Calculated properties

Si₂.₂₂₂Te₀.₇₇₈N₄ [P1], randomly substituted solid solution
functional: HSE
remark: The cell didn't keep the structure that is given, since its atoms moved up to 2.0 Å from their sites and the atoms of one kind of site moved 0.86 Å together, so its values are those of a distorted form
theoretical energy gap: 1.87 eV

BiMnF5 [C2/c]
functional: r²SCAN+U
Bader partial charge averaged over Bi sites: 2.27 e
Bader partial charge averaged over Mn sites: 1.67 e
Bader partial charge averaged over F sites: -0.79 e

F-43m SiGe(110) on P42/mnm Bi2MgO6(110)
functional: r²SCAN+rVV10 with HSE06 band edges
hole barrier from SiGe into Bi₂MgO₆: 1.90 eV
electron barrier from Bi₂MgO₆ into SiGe: 1.84 eV

B20 NiSi(110) slab, top layer Si, then NiSi
functional: r²SCAN
surface energy γ: 1.03 J/m²

glassy SnMgZnOx (Sn:Mg:Zn = 60:29:11)
functional: r²SCAN with HSE06's shift
remark: a learned potential made the glass
index of refraction (n) for 633 nm light: 1.983

Ag₄Pd₂Ti [C2/m], -0.5% uniaxial strain along [010]
functional: EAM (force field)
remark: doubtful: it relaxed to a cell whose proportions differ from the given one's by over 8%
average volume per atom: 16.5 A^3/atom

C₁₅H₁₄N₄O [P-1]
functional: HSE
theoretical energy gap: 4.44 eV

BaAl4O7 [Pnma]
functional: r²SCAN
distance to the convex hull: 40 meV atom⁻¹
cohesive energy of the solid: 6.31 eV per atom
mass density: 3.66 g cm⁻³